DFT results

Calculations on Bi$_{Se}$ in Zn$_3$S$_2$Se [P3m1] (1 in 4) with r²SCAN+rVV10 (remark: doubtful: it includes the strain energy of another functional's geometry) yield a substitutional energy of 3.2 eV.
Calculations on Pd3In [Pm-3m] (+1.6% uniaxial strain along [111], other dimensions held) with GGA-PBEsol yield a theoretical VBM–CBM gap of 0.0 eV.
Calculations on Rb$_2$Pt$_3$S$_4$ [Fmmm] with GGA-PBEsol yield an electron band mass of 0.84 m0.
With r²SCAN, we obtain for LiLa$_3$B$_2$O$_8$ [P-3m1] a ⟨q$_{Bader}$⟩(Li) of 0.90 e, a ⟨q$_{Bader}$⟩(La) of 2.16 e, a ⟨q$_{Bader}$⟩(B) of 2.41 e and a ⟨q$_{Bader}$⟩(O) of -1.52 e.
With r²SCAN, we obtain for CuZn$_2$AlSe$_4$ [I-42m] an in-plane (ab) electron effective mass of 0.15 m0 and an electron effective mass along c of 0.15 m0.
Calculations on Ti$_2$CoIr$_3$ [R-3m] with PBEsol+SOC yield a N(E) within ~0.2 eV of E$_F$ of 1.272 states/eV per atom.
With PET-MAD-S 1.6 (machine-learned potential), we obtain for Ti6Ga2C [P4/mmm] (+1% uniaxial strain along [001]) a wavenumber of the lowest-lying optical phonon at the Brillouin zone centre (negative if imaginary) of 123.6 1/cm.
Calculations on Sc$_2$PtPd [Fm-3m] with SCAN yield a theoretical VBM–CBM gap of 0.0 eV.
With r²SCAN + SOC, we obtain for hole carriers in SbSBr [Pnma] a peak thermoelectric power factor per relaxation time at 300 K for a thermopower magnitude of 100 μV/K or more of 11 ×10¹⁰ W/(m K² s).
With PET-OMat-S (machine-learned potential), we obtain for InGa$_3$As$_2$Bi$_2$ [Pmm2] (remark: without LO-TO splitting) a highest Γ-point phonon frequency of 206 1/cm.
Calculations on Ga$_2$SbP [P-4m2] (at 600 K) with r²SCAN+rVV10 yield a Λ$_{median}$ of heat-carrying phonons of 110 nm, a median heat-carrier speed of 2.5 km/s and a median relaxation time of heat-carrying phonons of 42 ps.
Calculations on the (100) surface of MoO(SO$_4$) [P-1] (outermost layer S, subsurface O) with r²SCAN+U yield an E$_{CBM}$ − E$_{SS}$ (lowest unoccupied surface state) of 0.59 eV and an isotropic part of the surface stress tensor (positive for tension) of 1.8 N/m.
With GGA-PBEsol, we obtain for Y$_6$ScInN$_8$ [P2/m] (+0.8% uniaxial strain along [100]) an electron band mass of 0.21 m0.
With r²SCAN+U, we obtain for BaCoNb$_2$O$_8$ [P-1] a ΔH$_f$ of -2.5 eV per atom.
Calculations on Sc2RuSn2 [C2/m] with r²SCAN yield an ε$_2$^inter(0.5 eV) of 44, an ε$_2$^inter(0.75 eV) of 32, an ε$_2$^inter(1 eV) of 28, an ε$_2$^inter(1.25 eV) of 27, an ε$_2$^inter(1.5 eV) of 23 and an ε$_2$^inter(2 eV) of 19.
Calculations on PdAl$_2$ [I4/mmm] with r²SCAN yield a mass density of 5.95 g/cm^3, an energy above the convex hull of competing phases of 83 meV atom⁻¹, a cohesive energy of 4.35 eV per atom and a DOS at the Fermi level of 0.21 per eV per atom.